Computed values

- Fr2BaCl4 (space group I4/mmm), on the lattice of Fr2PbCl4: PET-MAD-S 1.6 (machine-learned potential) lowest optical phonon at the zone centre (negative if imaginary) -49.83 cm⁻¹
- L12 Fe₃Pt (space group Pm-3m), under biaxial strain of +2.4% in the (110) plane: r²SCAN lowest optical phonon at the zone centre (negative if imaginary) 110.8 cm⁻¹
- NaNCO (space group R-3), on the lattice of AgNCO: r²SCAN lowest optical phonon at the zone centre (negative if imaginary) 55.36 cm⁻¹, mean electronic relative permittivity 2.095, long-wavelength refractive index (mean over directions) 1.447, birefringence (extraordinary less ordinary index) 0.276
- rhombohedral InAl₄P₂Sb₃ (space group R3m): PET-OMat-S (machine-learned potential) lowest optical phonon at the zone centre (negative if imaginary) 31.10 cm⁻¹, mean lattice thermal conductivity at 300 K 8.046 W/(m K), lattice thermal conductivity across the c axis at 300 K 10.78 W/(m K), lattice thermal conductivity along the c axis at 300 K 2.571 W/(m K), mean lattice thermal conductivity at 300 K with a single isotope of each element 8.107 W/(m K)